Computed values

## Sc3ZrMn8 (P1)
DFT-r2SCAN results
product of resistivity and electron mean free path along the least favourable axis: 37.8 ×10⁻¹⁶ Ω m²
spin polarization P of the electric current: -23 %

## Pb2ScAlSe5 (Cmc21)
r²SCAN+rVV10 results
⟨V_Bader⟩(Pb): 25.1 Å3
⟨V_Bader⟩(Sc): 10.9 Å3
⟨V_Bader⟩(Al): 6.1 Å3
⟨V_Bader⟩(Se): 32.6 Å3

## BaSn2S3 (Pm)
DFT-r2SCAN results
Eg (r2SCAN, no SOC): 1.00 eV

## NaIr(SO4)2 (C2/m)
DFT-r2SCAN results
abs(CQ) for S: 5.50 MHz
S NQR frequency ν_NQR (highest line): 2.77 MHz